Simulation summary

At the r2SCAN+rVV10 level, a SrF2 (110)/Cu (110) junction (remark: this method missed its lab check) shows an out-of-plane static dielectric constant of the film of 6.40. At the r2SCAN+rVV10 level, a hexagonal BN (0001)/1L-MoSe2 junction (remark: this method missed its lab check) shows an out-of-plane static dielectric constant of the film of 3.25.